First-principles data

At the DFT-r2SCAN level, Zn2Pt2MgSr [P-3m1] shows a formation energy per atom of -0.74 eV per atom.

According to r2SCAN+rVV10, Sn7GaK [P-43m] has a formation energy per atom of 0.00 eV per atom.

At the DFT-r2SCAN level, zircon-type NbBO4 shows a formation energy per atom of -2.80 eV per atom.

According to DFT-r2SCAN, Pt2SbSe3 [P-3m1] has a formation energy per atom of -0.39 eV per atom.

At the r2SCAN+rVV10 level, Nb2Cs3OCl10 [I4/mmm] shows a formation energy per atom of -2.09 eV per atom.

According to DFT-r2SCAN, ordered SrIn0.8Al0.2 [P4/mmm] has a formation energy per atom of -0.45 eV per atom.

At the r2SCAN+U level, Ni3O8 [R-3] shows a formation energy per atom of -0.58 eV per atom.

According to DFT-PBEsol, PtCoMn2 [P4/mmm] has a formation energy per atom of -0.07 eV per atom.

At the DFT-r2SCAN level, Pt4Mg3B3 [I-43d] shows a formation energy per atom of -0.57 eV per atom.

At the DFT-r2SCAN level, AlZr5 [P-62m] shows a formation energy per atom of -0.14 eV per atom.

At the DFT-r2SCAN level, Cu2PbSiS4 [P3_221] shows a formation energy per atom of -0.58 eV per atom.

At the DFT-r2SCAN level, Nb12O33Se [C2] shows a formation energy per atom of -2.70 eV per atom.

At the LAK level, In2Au3PdCa2 [P3m1] (remark: doubtful: it includes the strain energy of another functional's geometry) shows a formation energy per atom of -0.62 eV per atom.

According to optPBE-vdW, SnPtSc [P6_3mc] has a formation energy per atom of -0.93 eV per atom.

At the DFT-r2SCAN level, hcp iron shows a formation energy per atom of 0.17 eV per atom.

According to DFT-r2SCAN, Zn2LiO2F [Cmc2_1] has a formation energy per atom of -2.03 eV per atom.